{"compound": "K2CoI4", "space_group": "P2_1", "method": "r²SCAN+U", "calculated density [g/cm³]": 3.64, "energy relative to the most stable decomposition products [meV atom⁻¹]": -23}
{"compound": "B8 barium monoxide", "lab value": "BaO (Fm-3m): cohesive energy 984 kJ/mol, or 5.1 eV per atom (heats of formation); BaO (halite type, Fm-3m): density 6.02 g/cm³", "method": "r²SCAN+rVV10", "calculated density [g/cm³]": 6.11, "cohesive energy per atom [eV per atom]": 5.25}
{"compound": "K2Cd3Te4", "space_group": "P42/nnm", "lab value": "K2Cd3Te4 (orthorhombic): density 4.93 g/cm³ (193 K, calculated from X-ray cell)", "method": "r²SCAN+rVV10", "calculated density [g/cm³]": 4.98, "cohesive energy per atom [eV per atom]": 2.53}
{"compound": "K2Pd3Se4", "space_group": "Fddd", "method": "r²SCAN+rVV10", "calculated density [g/cm³]": 5.30, "energy relative to the most stable decomposition products [meV atom⁻¹]": -35, "cohesive energy per atom [eV per atom]": 3.67}
{"compound": "Y2RuZn3", "space_group": "P6_3/mmc", "method": "DFT-r2SCAN", "calculated density [g/cm³]": 7.24, "energy relative to the most stable decomposition products [meV atom⁻¹]": 13, "cohesive energy per atom [eV per atom]": 3.57, "DOS at the Fermi level [per eV per atom]": 0.61}
{"compound": "MgScO(BO3)", "space_group": "P2_1/m", "lab value": "MgScO(BO3) (warwickite, Pnma): density 3.325 g/cm³ (X-ray diffraction)", "method": "DFT-r2SCAN", "calculated density [g/cm³]": 3.35, "cohesive energy per atom [eV per atom]": 6.51}
{"compound": "CsTlO2", "space_group": "P6_3/mmc", "method": "r²SCAN+rVV10", "calculated density [g/cm³]": 8.54, "energy relative to the most stable decomposition products [meV atom⁻¹]": -17, "cohesive energy per atom [eV per atom]": 3.35}
{"compound": "CaGaSnH", "space_group": "P3m1", "method": "DFT-PBE", "calculated density [g/cm³]": 4.60, "energy relative to the most stable decomposition products [meV atom⁻¹]": 49, "cohesive energy per atom [eV per atom]": 2.87}
{"compound": "BaMgMnGe2", "space_group": "I-4m2", "method": "DFT-r2SCAN", "calculated density [g/cm³]": 5.14, "energy relative to the most stable decomposition products [meV atom⁻¹]": 33, "cohesive energy per atom [eV per atom]": 3.44, "DOS at the Fermi level [per eV per atom]": 0.08}
{"compound": "Mn6Fe3InGa2", "space_group": "Imm2", "method": "DFT-r2SCAN", "calculated density [g/cm³]": 7.40, "cohesive energy per atom [eV per atom]": 3.50, "DOS at the Fermi level [per eV per atom]": 0.627}
{"compound": "HgP4", "space_group": "P2/m", "method": "r²SCAN+rVV10", "calculated density [g/cm³]": 4.67, "energy relative to the most stable decomposition products [meV atom⁻¹]": 58, "cohesive energy per atom [eV per atom]": 2.93}
{"compound": "Ir3Al2Si4", "space_group": "C2/m", "method": "DFT-r2SCAN", "calculated density [g/cm³]": 9.15, "cohesive energy per atom [eV per atom]": 5.89, "DOS at the Fermi level [per eV per atom]": 0.28}
{"compound": "silver tetrachlorogallate", "space_group": "P-42c", "method": "DFT-r2SCAN", "calculated density [g/cm³]": 2.95, "cohesive energy per atom [eV per atom]": 2.94}
{"compound": "Y2Ni2Sn", "space_group": "Immm", "method": "DFT-PBE", "calculated density [g/cm³]": 6.81, "energy relative to the most stable decomposition products [meV atom⁻¹]": 3, "cohesive energy per atom [eV per atom]": 4.81, "DOS at the Fermi level [per eV per atom]": 0.72}
{"compound": "Hg3O2I", "space_group": "C2/m", "method": "r²SCAN+D4", "calculated density [g/cm³]": 9.05, "energy relative to the most stable decomposition products [meV atom⁻¹]": 45}
{"compound": "Tl2Hg3Se4", "space_group": "C2/c", "method": "r²SCAN+rVV10", "calculated density [g/cm³]": 8.83, "energy relative to the most stable decomposition products [meV atom⁻¹]": -22, "cohesive energy per atom [eV per atom]": 2.30}
{"compound": "half-Heusler ErAuPb", "method": "DFT-r2SCAN", "calculated density [g/cm³]": 12.40, "energy relative to the most stable decomposition products [meV atom⁻¹]": -71, "DOS at the Fermi level [per eV per atom]": 0.04}
{"compound": "BaAlSi", "space_group": "P-6m2", "method": "r²SCAN+rVV10", "calculated density [g/cm³]": 3.86, "energy relative to the most stable decomposition products [meV atom⁻¹]": -35, "cohesive energy per atom [eV per atom]": 4.08, "DOS at the Fermi level [per eV per atom]": 0.46}
{"compound": "KCu2O3", "space_group": "I41/amd", "method": "DFT-r2SCAN", "calculated density [g/cm³]": 4.32, "cohesive energy per atom [eV per atom]": 3.85, "DOS at the Fermi level [per eV per atom]": 0.232}
{"compound": "Rb2Mn(SO4)F3", "space_group": "P2_1/c", "method": "r²SCAN+U+rVV10", "calculated density [g/cm³]": 3.61, "energy relative to the most stable decomposition products [meV atom⁻¹]": -18}
{"compound": "Ba2BiTe", "space_group": "I4_1/amd", "method": "r²SCAN+rVV10", "calculated density [g/cm³]": 5.36, "cohesive energy per atom [eV per atom]": 3.77}
{"compound": "LiMnSi2O6", "space_group": "Cmce", "method": "r²SCAN+U", "calculated density [g/cm³]": 3.23}
{"compound": "scandium monohydride", "space_group": "P4_2/mmc", "method": "DFT-r2SCAN", "calculated density [g/cm³]": 2.88, "energy relative to the most stable decomposition products [meV atom⁻¹]": 35, "cohesive energy per atom [eV per atom]": 3.71, "DOS at the Fermi level [per eV per atom]": 0.42}
{"compound": "ZnAl3HfN5", "space_group": "P3m1", "method": "DFT-r2SCAN", "calculated density [g/cm³]": 5.92, "energy relative to the most stable decomposition products [meV atom⁻¹]": 16, "cohesive energy per atom [eV per atom]": 5.69}
{"compound": "Hf2CuCd", "space_group": "P4/nmm", "method": "DFT-r2SCAN", "calculated density [g/cm³]": 11.66, "cohesive energy per atom [eV per atom]": 4.60, "DOS at the Fermi level [per eV per atom]": 0.433}
{"compound": "Na2InNbS4", "space_group": "I-42m", "method": "r²SCAN+rVV10", "calculated density [g/cm³]": 3.34, "energy relative to the most stable decomposition products [meV atom⁻¹]": 223, "cohesive energy per atom [eV per atom]": 4.06}
{"compound": "KGe3NbO9", "space_group": "P-6c2", "method": "r²SCAN+rVV10", "calculated density [g/cm³]": 3.84, "energy relative to the most stable decomposition products [meV atom⁻¹]": 62, "cohesive energy per atom [eV per atom]": 5.42}
{"compound": "potassium hexahydridosilicate", "space_group": "P-3m1", "method": "DFT-r2SCAN", "calculated density [g/cm³]": 1.69, "energy relative to the most stable decomposition products [meV atom⁻¹]": 18, "cohesive energy per atom [eV per atom]": 2.50}
{"compound": "MgNiF6", "space_group": "R-3", "method": "DFT-r2SCAN", "calculated density [g/cm³]": 3.73, "energy relative to the most stable decomposition products [meV atom⁻¹]": -83, "cohesive energy per atom [eV per atom]": 3.96}
{"compound": "LuBe2C2", "space_group": "P-3m1", "method": "DFT-r2SCAN", "calculated density [g/cm³]": 7.24, "DOS at the Fermi level [per eV per atom]": 0.36}
{"compound": "TlVHBr2", "space_group": "C2", "method": "r²SCAN+U+rVV10", "calculated density [g/cm³]": 5.63}
{"compound": "Mg2Rh3Si", "space_group": "R-3m", "method": "DFT-r2SCAN", "calculated density [g/cm³]": 7.00, "energy relative to the most stable decomposition products [meV atom⁻¹]": 166, "cohesive energy per atom [eV per atom]": 4.67, "DOS at the Fermi level [per eV per atom]": 0.60}